DFT results

r2SCAN+rVV10 run on SnSb2Te3 [P-3m1, #164] finished: CIE 1976 lightness = 84, a* = 0.00, colour coordinate b* = -3, CIELAB chroma = 3
r2SCAN run on CaAu2GaAl [I-4m2, #119] finished: CIE 1976 lightness = 86, a* = -4, colour coordinate b* = 6, CIELAB chroma = 7
r2SCAN run on Sr2LaY [P4mm, #99] finished: CIE 1976 lightness = 82, a* = -1, colour coordinate b* = 1, CIELAB chroma = 1
r2SCAN run on Hf2Se3 [P21/m, #11] finished: CIE 1976 lightness = 54, a* = 5, colour coordinate b* = -10, CIELAB chroma = 11
r2SCAN run on HfAl8 [I4/mmm, #139] finished: CIE 1976 lightness = 90, a* = 0.00, colour coordinate b* = 0.00, CIELAB chroma = 0.00
r2SCAN run on Ti4PdCu [Cmmm, #65] finished: CIE 1976 lightness = 83, a* = -2, colour coordinate b* = 3, CIELAB chroma = 3
r2SCAN run on Zr4InC2Te [P-6m2, #187] finished: CIE 1976 lightness = 74, a* = -2, colour coordinate b* = 10, CIELAB chroma = 10
r2SCAN run on TaW2Mo [Pmmm, #47] finished: CIE 1976 lightness = 79, a* = 2, colour coordinate b* = 1, CIELAB chroma = 2
r2SCAN run on RhPt4In [C2/m, #12] finished: CIE 1976 lightness = 86, a* = 0.00, colour coordinate b* = 3, CIELAB chroma = 3
r2SCAN run on LaRu2C2 [Fddd, #70] finished: CIE 1976 lightness = 76, a* = -1, colour coordinate b* = 4, CIELAB chroma = 5
r2SCAN run on V2MoRu3 [P4/mmm] finished: CIE 1976 lightness = 84, a* = 0.00, colour coordinate b* = 0.00, CIELAB chroma = 0.00
r2SCAN run on ScV4Mn5 [P4/mmm, #123] finished: CIE 1976 lightness = 74, a* = 1, colour coordinate b* = 0.00, CIELAB chroma = 1
r2SCAN run on Hf2NiAs2 [P63/mmc, #194] finished: CIE 1976 lightness = 79, a* = -2, colour coordinate b* = 11, CIELAB chroma = 11
r2SCAN run on MgPdPtCu [F-43m] finished: CIE 1976 lightness = 82, a* = 0.00, colour coordinate b* = 6, CIELAB chroma = 6
r2SCAN run on BaSr2Al5 [P63/mmc, #194] finished: CIE 1976 lightness = 78, a* = 0.00, colour coordinate b* = 3, CIELAB chroma = 3
r2SCAN run on MoCoP2 [P63/mmc] finished: CIE 1976 lightness = 73, a* = 7, colour coordinate b* = -4, CIELAB chroma = 8
r2SCAN run on Sr3Cu4Sn4 [I-43m, #217] finished: CIE 1976 lightness = 79, a* = 1, colour coordinate b* = 5, CIELAB chroma = 5
r2SCAN run on Ga4Al2Bi [C2/m] finished: CIE 1976 lightness = 94, a* = 0.00, colour coordinate b* = 0.00, CIELAB chroma = 0.00
r2SCAN run on LaNiIr [C2/m, #12] finished: CIE 1976 lightness = 80, a* = 0.00, colour coordinate b* = 2, CIELAB chroma = 2
r2SCAN run on HfTiRh2 [P4/mmm, #123] finished: CIE 1976 lightness = 74, a* = 2, colour coordinate b* = 1, CIELAB chroma = 2
r2SCAN run on Ti2GaSb3 [P-4m2] finished: CIE 1976 lightness = 77, a* = 1, colour coordinate b* = -4, CIELAB chroma = 4
r2SCAN run on C14 Laves phase UNi2 finished: CIE 1976 lightness = 83, a* = 0.00, colour coordinate b* = 1, CIELAB chroma = 1
r2SCAN run on Au6Ga2Ge [C2/m, #12] finished: CIE 1976 lightness = 89, a* = 0.00, colour coordinate b* = 4, CIELAB chroma = 4
r2SCAN run on ErAgSn [P-62m] finished: CIE 1976 lightness = 76, a* = -2, colour coordinate b* = -1, CIELAB chroma = 3